DFT results

inverse perovskite Sr3GeO in Pnma, No. 62 by HSE06 + SOC -> intrinsic carrier concentration n_i at T = 600 K 2.2e+16 cm⁻³, intrinsic carrier concentration n_i at T = 900 K 5.1e+17 cm⁻³
Mg14VZn in P-6m2, No. 187 by r²SCAN (remark: metallic, and in good metals electrons carry most of the heat) -> B/G ratio 1.56, v_l 6.04 km/s, shear wave velocity 3.55 km/s, average acoustic velocity 3.94 km/s, Θ_D 423 K, κ_ph,min 0.95 W/mK
RbCuMnTe2 in I-4m2, No. 119 by r2SCAN+rVV10 -> net magnetization 0.00 μB per atom
InTaxNb1−xO4 (x = 0.5) in P2/c, No. 13, random solid solution by HSE -> calculated E_gap with SO coupling 4.96 eV, calculated minimum direct band gap 5.13 eV, calculated bowing constant of the band gap 0.41 eV
MnHfF6 in P-1, No. 2 by HISS (remark: doubtful) -> calculated energy band gap 7.04 eV
La8NiSn2 in C2/m by r²SCAN -> absorption cross section per unit volume of a small sphere in water from 400 to 700 nm 15 μm²/μm³, absorption cross section per unit volume of a small sphere in water from 700 to 1350 nm 4.9 μm²/μm³
MnHfV2O6 in P1, No. 1 by r2SCAN+U -> 44 component of the elastic stiffness tensor in Voigt notation 73.7 GPa, 55 component of the elastic stiffness tensor in Voigt notation 73.3 GPa, 66 component of the elastic stiffness tensor in Voigt notation 79.8 GPa, 14 component of the elastic stiffness tensor in Voigt notation 0.4 GPa, 15 component of the elastic stiffness tensor in Voigt notation 1.5 GPa, 16 component of the elastic stiffness tensor in Voigt notation -0.5 GPa
IrSi on Si(111), with segregated F by r2SCAN with HSE06 band edges (remark: this method failed its lab check) -> barrier height Φ_Bn 0.77 eV, barrier height Φ_Bp 0.35 eV